- Fe2(SO4)3 (R-3), (0001) surface, ending in Fe over 3 O: r²SCAN+U filled surface states above valence top 0.19 eV, empty surface states below conduction bottom 0.61 eV, tensile surface stress averaged over directions -0.6 N/m
- Hf3Mn2Fe7 (R-3m, No. 166): r²SCAN + spin-orbit coupling orbital moments (spins along c, Mn) -0.027 μB
- PdCu2Si (Fmmm, No. 69): DFT (PBEsol) density of states within about 0.4 eV of the Fermi level 0.307 states/eV per atom
- ZrCrAs2 (P-3m1, No. 164): DFT (r2SCAN) largest spin moment within a sphere 3.01 μB